Simulation summary

| Formula | Symmetry | Case | Functional | Remark | Formation energy [eV per atom] |
|---|---|---|---|---|---|
| K2NaAuF6 | Fm-3m | - | MS1 | doubtful: a missing or small moment may come from starting with too little spin, or none | -2.0 |
| Mn$_{4}$AlIn$_{3}$ | I4/mmm, tetragonal | - | DFT (PBEsol) | - | 0.2 |
| A15 Mo$_{3}$Pt | - | - | r2SCAN meta-GGA | - | -0.1 |
| Pt$_{3}$Bi$_{4}$ | C2/m, monoclinic | - | r2SCAN meta-GGA | - | -0.3 |
| Ag$_{3}$AlTe$_{3}$ | P2$_{1}$/c, monoclinic | - | r²SCAN+rVV10 | - | -0.2 |
| BaCo$_{2}$Ga$_{5}$ | Immm, orthorhombic | - | r2SCAN meta-GGA | - | -0.3 |
| In4Se5S3 | Cm | Cm order with 33% unlike pairs | vdW-DF2 | doubtful: it includes the strain energy of another functional's geometry | -0.3 |
| ScHf$_{3}$C$_{4}$ | P2/c, monoclinic | - | r2SCAN meta-GGA | - | -0.9 |
| HfRhPdZn | I$\bar{4}$m2, tetragonal | - | r2SCAN meta-GGA | - | -0.8 |
| Ba$_{2}$Ag$_{5}$Ge$_{3}$ | P$\bar{4}$m2, tetragonal | - | r2SCAN meta-GGA | - | -0.2 |
| Ir$_{2}$AlIn | P$\bar{3}$m1, trigonal | - | DFT-LDA | doubtful: it includes the strain energy of another functional's geometry | -0.5 |
| Sc$_{3}$Co$_{2}$Ga$_{4}$ | C2/m, monoclinic | - | r2SCAN meta-GGA | - | -0.5 |
| LaIrBiO6 | P312 | - | r2SCAN meta-GGA | - | -1.7 |
| Rb2KCrF6 | I4/m | - | r²SCAN+U | - | -3.1 |
| BaAu$_{2}$Sn | R$\bar{3}$m, rhombohedral | - | SevenNet-0 (machine-learned potential) | - | -0.7 |
| Na6Si2Se7 | C2/c | - | r²SCAN+rVV10 | - | -1.1 |